{"compound": "CaPdZn", "space_group": "Pnma", "method": "DFT-r2SCAN", "cell volume [Å³]": 239.0, "number of atoms in the cell": 12}